DFT results

compound, symmetry, theory, "cell volume (hexagonal axes, 18 atoms) [Å³]", volume per atom [Å³]
Zr2IrAuSn2, R3m, MACE-MPA-0 (machine-learned potential), 403.8, 22.43